{"formula": "monoclinic La2CuTi2O8", "sg": "Pc", "xc": "HSE06", "volume [Å³/atom]": 13.2}
{"formula": "orthorhombic TiSbS3", "sg": "Pnma", "xc": "r²SCAN+rVV10", "states at Fermi level with spin-orbit coupling [per eV per atom]": 0.20}
{"formula": "Ti4MoAu3", "sg": "P4/mmm", "xc": "r²SCAN", "magnetisation [T]": 0.24, "spin polarisation at Fermi level [%]": 22}
{"formula": "trigonal MgZn2N2", "sg": "P-3m1", "case": "T = 300 K", "xc": "r²SCAN", "frequency below which heat is carried in 100 nm grains (50%) [cm-1]": 96, "frequency below which heat is carried in 100 nm grains (90%) [cm-1]": 305}
{"formula": "hexagonal KCoP3O9", "sg": "P-6c2", "xc": "r²SCAN+U", "electron density of states mass [m_e]": 26, "effective density of conduction states at 300 K [per cm³]": 3.4e+21, "distance to the next conduction band of its spin [eV]": 0.87, "hole density of states mass [m_e]": 19, "effective density of valence states at 300 K [per cm³]": 2.1e+21, "distance to the next valence band of its spin [eV]": 0.00}
{"formula": "orthorhombic Ti3Ga", "sg": "Pmmn", "xc": "r²SCAN", "nearest neighbours (Ti–Ti) [Å]": 2.69, "nearest neighbours (Ti–Ga) [Å]": 2.74}
{"formula": "hexagonal BaMnO3", "sg": "P6_3mc", "case": "structure optimized with r2SCAN+U", "xc": "r²SCAN+U with independent particles and HSE06's gap", "electronic permittivity": 4.68}
{"formula": "amorphous Zn40In28Sn25Ga7 oxide", "xc": "r²SCAN+rVV10", "remark": "a learned potential made the glass", "harmonic heat capacity (500 K) [J/(g K)]": 0.474, "harmonic heat capacity (600 K) [J/(g K)]": 0.488}
{"formula": "CaFeO4", "sg": "I-4", "case": "on the lattice of CaRuO4", "xc": "r²SCAN", "lowest optical phonon at the zone centre (negative if imaginary) [cm⁻¹]": 125.7}
{"formula": "monoclinic CaMnBr4", "sg": "C2/m", "xc": "HSE06", "sizes of the largest moments within atomic spheres (Mn) [μB]": 4.58}
{"formula": "rhombohedral ordered TlI0.5Cl0.5", "sg": "R3m", "xc": "r²SCAN shifted to the HSE06 gap + SOC", "refractive index at long wavelengths": 2.32, "electronic permittivity": 5.39, "refractive index at 589 nm": 2.52, "birefringence at long wavelengths": 0.132, "birefringence at 589 nm": 0.184, "onset of direct absorption at 1 per μm [eV]": 2.70}
{"formula": "PbAuF4", "sg": "P-1", "xc": "r²SCAN+rVV10", "electron effective mass [m_e]": 1.70}
{"formula": "Hf2MoSb", "sg": "P4/mmm", "xc": "r²SCAN", "field gradient Vzz (Hf) [×10²¹ V/m²]": -9.70, "field gradient's asymmetry (Hf)": 0.00, "quadrupole coupling size (Hf) [MHz]": 790, "highest NQR line (Hf) [MHz]": 169, "field gradient Vzz (Mo) [×10²¹ V/m²]": 12.3, "field gradient's asymmetry (Mo)": 0.00}
{"formula": "Cs2KYCl6", "sg": "P21/c", "xc": "r²SCAN+rVV10", "electron density of states mass [m_e]": 3.3, "effective density of conduction states at 300 K [per cm³]": 1.5e+20, "distance to the next conduction band [eV]": 0.00, "hole mass [m_e]": 12, "hole density of states mass [m_e]": 15, "effective density of valence states at 300 K [per cm³]": 1.4e+21}
{"formula": "monoclinic Sr2ScWO6", "sg": "P2_1/c", "xc": "r²SCAN+U", "largest spin moment within a sphere [μB]": 0.42, "best other order less best altermagnet [meV per magnetic atom]": -8.9}
{"formula": "tetragonal PdO", "sg": "P4_2/mmc", "xc": "r²SCAN+D3(BJ)-ATM", "computed gap between filled and empty levels [eV]": 0.000}
{"formula": "cubic FeIn4", "sg": "Im-3m", "xc": "TPSS", "volume [Å³/atom]": 23.1}
{"formula": "orthorhombic NaAlBiSb3", "sg": "Pnma", "case": "temperature: 600, bands: hse06, carriers: holes, doping: 19", "xc": "r²SCAN's bands fitted to HSE06's (with spin-orbit coupling)", "band gap of the bands used, in HSE06 with spin-orbit coupling [eV]": 0.25}
{"formula": "B2 RbCl", "xc": "r²SCAN+rVV10", "distance to the next valence band [eV]": 0.00}
{"formula": "PbTi3O7 (001) on top of BP (111)B", "xc": "r²SCAN+rVV10", "work of separation [J/m²]": 1.28, "shortest distance across [Å]": 1.36, "interface dipole [eV]": -1.59}
{"formula": "monoclinic Se2S", "sg": "C2", "xc": "optPBE-vdW", "remark": "doubtful: it relaxed to a cell whose proportions differ from the given one's by over 8%; without LO-TO splitting", "highest zone-center phonon [cm-1]": 304}
{"formula": "CuGaTeSe", "sg": "Cc", "case": "Si on Ga's site, in the growth that favours it most", "xc": "r²SCAN+rVV10 with HSE06 band edges", "remark": "further charges may be stable", "formation energy with Fermi level in mid gap [eV]": 0.81}
{"formula": "monoclinic CaLa2Pd4Ga2", "sg": "C2/m", "xc": "r²SCAN", "reflectance (450 nm) [%]": 43, "reflectance (550 nm) [%]": 51, "reflectance (633 nm) [%]": 57, "reflectance (650 nm) [%]": 59}
{"formula": "orthorhombic Tm2ReB6", "sg": "Pbam", "xc": "r²SCAN", "colour CIELAB (L*)": 70, "colour CIELAB (a*)": -1, "colour CIELAB (b*)": -1, "colour CIELAB (C*)": 1}